Computed values

CoLi2GeS4 (space group Pc, #7), at 300 K | r2SCAN | median free path (heat carriers): 100 nm | median speed (heat carriers): 2.4 km/s | median lifetime (heat carriers): 38 ps
Fe3MoSc2 (space group P6_3/mmc, #194) | r2SCAN | interband ε2 (3 eV): 18 | interband ε2 (5 eV): 8.1
Ni8P3 (space group R-3c, #167) | r2SCAN+rVV10 | density: 8.16 g/cm³ | energy above competing phases: -1 meV/atom | cohesive energy: 5.01 eV/atom | states at Fermi level: 0.37 per eV per atom
L12 ScPd3 (space group Pm-3m) | r2SCAN | strongest Raman line efficiency: 0 ×10⁻⁹ per cm per sr | total Raman efficiency: 0 ×10⁻⁹ per cm per sr
ScBa2AsO6 (space group Fm-3m, #225), at 600 K | r2SCAN | cubic forces at classical thermal displacements percent of harmonic: 18 | four phonon percent of heat carrying phonons scattering: 8 | tunnelling percent of conductivity: 9
TaZrLaSrO4N2 (space group Pc, #7) | HSE06 | calculated least direct gap: 2.62 eV | calculated band gap with spin-orbit coupling: 2.58 eV | density: 7.27 g/cm³ | energy above competing phases: 21 meV/atom
Y4AsTe2S (space group P2/m, #10) | r2SCAN+rVV10 | absorption of a small sphere in water (400 to 700 nm): 20 μm²/μm³ | absorption of a small sphere in water (700 to 1350 nm): 13 μm²/μm³
Ga3Er5 (space group P6_3/mcm, #193) | r2SCAN | formation energy: -0.58 eV per atom
ordered Hg0.2Cd0.8Te (space group R3m, #160) | r2SCAN+rVV10 | magnetic moment: 0.00 μB per atom
type-I clathrate Si (110) (space group Pm-3n, #223), half a plane of Si termination above Si and 2 Si | r2SCAN | tensile surface stress averaged over directions: 0.4 N/m
ordered AgBr0.2I0.8 (space group I4/mmm, #139), -2% biaxial strain in the (110) plane | r2SCAN (remark: without LO-TO splitting) | highest zone-center phonon: 132 cm⁻¹
AuCuSeS3 (space group P2_1/m, #11) | r2SCAN | shear modulus: 25.6 GPa | Young's modulus: 64.2 GPa | Poisson ratio: 0.25 | density: 5.87 g/cm³ | hydrostatic bulk modulus: 36.0 GPa | universal anisotropy index: 2.3
FeSrNaF6 (space group P2_12_12_1, #19) | r2SCAN+U | mean phonon frequency (Na): 208 cm-1 | mean phonon frequency (Sr): 136 cm-1 | mean phonon frequency (Fe): 284 cm-1 | mean phonon frequency (F): 273 cm-1
GaScBr6 (space group Fm-3m, #225) | PET-MAD-S 1.6+D3(BJ) (machine-learned potential) | formation energy: -1.33 eV per atom
Ni2Hf0.75Ta0.25Al (space group Fm-3m, #225), random alloy | r2SCAN | mixing energy: -4.9 meV/atom | interaction parameter: -0.104 eV per shared site | density: 9.86 g/cm³ | volume above Vegard's law: 0.1 %
Ca2Sb (space group I4/mmm), at 300 K | r2SCAN+rVV10 | lattice thermal conductivity (a): 4.2 W/(m K) | lattice thermal conductivity (b): 4.2 W/(m K) | lattice thermal conductivity (c): 3.1 W/(m K)
InSbS3 (space group Pnma, #62), Sb monovacancy, in the growth that favours it most | r2SCAN+rVV10 with HSE06 band edges (remark: further charges may be stable) | formation energy with Fermi level in mid gap: 1.52 eV
Fe2Mn2Ti2GeSi (space group P-4m2, #115) | r2SCAN | field gradient Vzz (Ge): 0.20 ×10²¹ V/m² | field gradient's asymmetry (Ge): 0.00 | quadrupole coupling size (Ge): 0.956 MHz | highest NQR line (Ge): 0.159 MHz | field gradient Vzz (Si): 0.15 ×10²¹ V/m² | field gradient's asymmetry (Si): 0.00
TeSe2 (space group R-3m, #166) | r2SCAN+D4 | barrier to sliding: 2.19 meV/Å² | barrier to sliding, at the harder gap if there are two: 2.19 meV/Å²
Hf2La3N6 (space group I4/mmm, #139) | r2SCAN | magnetic moment: 0.09 μB per atom
ZrNiSrS3 (space group Cmcm, #63) | r2SCAN | bulk modulus: 80 GPa
Ge2H6Cl5SeTa (space group Cmc2_1, #36) | HSE06+D3 | calculated band gap: 3.56 eV
orthorhombic MoCaO3 (100) | r2SCAN | surface energy: 1.45 J/m²
Sc6C2PS3 (space group C2/m, #12) | r2SCAN | shear modulus: 87.7 GPa | Young's modulus: 211 GPa | Poisson ratio: 0.20 | density: 3.58 g/cm³ | hydrostatic bulk modulus: 119 GPa | universal anisotropy index: 0.08